[r2SCAN] orthorhombic TiTaNb₂Ru₄ (Amm2, No. 38): cell volume V (Z = 2) = 247.5 Å³
[r2SCAN] monoclinic Sr₈MgPd₂ (C2/m, No. 12): unit-cell volume = 884.4 Å³, number of formula units Z = 2, volume per atom = 40.20 Å³